Calculated properties

AsNS2F6 [C2/m] | rVV10 (remark: without LO-TO splitting) | highest phonon wavenumber at q = 0 (without LO–TO splitting): 1469 cm-1
BaAgSn [P6$_{3}$/mmc, hexagonal] | DFT-r2SCAN | real part of the dielectric function at 633 nm: -6.1 | imaginary part of the dielectric function at 633 nm: 9.3
TiH2 [R-3m], spin-orbit: if heavy | anisotropic Eliashberg theory in r²SCAN | superconducting transition temperature from anisotropic Eliashberg theory in r2SCAN, including any correction for spin-orbit coupling: 0.6 K
K$_{2}$MnCl$_{2}$F$_{2}$ [I4/mmm, tetragonal] | r²SCAN+U shifted to the HSE06 gap | threshold energy for direct absorption of 1 per micrometer: 6.12 eV | calculated absorption onset relative to the band gap: 0.54 eV | threshold energy for direct absorption of 10 per micrometer: 7.28 eV | optical absorption coefficient for vertical transitions at a wavelength of 589 nm: 0.00 per μm | ideal PCE at 0.5 μm absorber thickness (direct transitions only): 0.0 %
Ag3VO4 [I-42m] | DFT-r2SCAN | ρ$_{calc}$: 6.00 g/cm3 | energy relative to competing phases: 37 meV/atom | atomisation energy per atom: 4.31 eV per atom
Cu$_{3}$Zn$_{2}$O$_{5}$ [P222, orthorhombic] | DFT-r2SCAN | ρ$_{calc}$: 5.94 g/cm3 | energy relative to competing phases: 46 meV/atom | atomisation energy per atom: 3.95 eV per atom
K2SrNpO4 [P2/m] | r²SCAN+U | electric field gradient V$_{zz}$ at Sr: 9.81 ×10²¹ V/m² | electric field gradient asymmetry η at the strontium nucleus: 0.61 | absolute value of the nuclear quadrupole coupling constant of strontium: 72.3 MHz | highest NQR transition frequency for Sr: 11.7 MHz
TaTi$_{2}$W$_{2}$Mo [Amm2, orthorhombic] | DFT-PBEsol | lowest q = 0 optical phonon frequency ν$_{opt}$ (minus sign if imaginary): 113.2 cm-1 | EPC constant λ: 0.714 | electronic MFP λ$_{e}$ (T = 300 K): 4.418 nm
BaBi2O6 [P-31m], interstitial H | DD-RSH-CAM | charge-state transition level (+/−) referenced to the VBM: 3.66 eV | charge-state transition level (+/−) under the CBM: 0.53 eV
Hf$_{4}$C$_{3}$N [Pm$\bar{3}$m, cubic] | PBEsol+SOC | transition temperature T$_{c}$ calculated with μ* set to 0.10: 0.40 K | transition temperature T$_{c}$ calculated with μ* set to 0.16: 0.00 K
AgGaSn2 [P4/mmm] | DFT-PBEsol (remark: without LO-TO splitting) | highest phonon wavenumber at q = 0 (without LO–TO splitting): 122 cm-1
Al2O3, Ge migration by the interstitial mechanism, corundum, charge +4 | RPA+ on r²SCAN's orbitals (remark: this method missed its lab check) | barrier to long-range migration in 3D: 3.64 eV
La$_{3}$Au$_{2}$ [I4/mmm, tetragonal] | DFT-r2SCAN | ρ × λ (worst axis): 67.0 ×10⁻¹⁶ Ω m²
Cd$_{3}$BeO$_{4}$ [Pmn2$_{1}$, orthorhombic] | DFT-HSE06 | magnetic moment: 0.00 μB/atom
Na$_{2}$AgCuF$_{6}$ [P2$_{1}$/c, monoclinic] | DFT-r2SCAN | volume per atom: 12.6 A^3/atom
Zr$_{4}$Ni$_{2}$N [Fd$\bar{3}$m, cubic] | DFT-r2SCAN | electric field gradient V$_{zz}$ at Ni: 3.41 ×10²¹ V/m² | electric field gradient asymmetry η at the nickel nucleus: 0.00 | absolute value of the nuclear quadrupole coupling constant of nickel: 13.4 MHz | highest NQR transition frequency for Ni: 6.68 MHz | electric field gradient V$_{zz}$ at N: 0.45 ×10²¹ V/m² | electric field gradient asymmetry η at the nitrogen nucleus: 0.00